DFT results

Task: estimate the r2SCAN meta-GGA result for ordered BaPt3Sn0.5Si0.5 (C2/m, No. 12) (remark: metallic, and in good metals electrons carry most of the heat).
Answer: Pugh's ductility index (B/G) 2.93, compressional wave velocity 3.62 km/s, transverse elastic wave velocity vt 1.76 km/s, Debye sound velocity vD 1.97 km/s, Debye temperature TD 208 K and minimum lattice thermal conductivity 0.50 W/mK

Q: What does B1WC give for ordered Ge0.25Si0.75 (P3m1, No. 156) (P = 8 GPa)?
A: The computed lowest direct band-gap energy E_dir is 1.717 eV.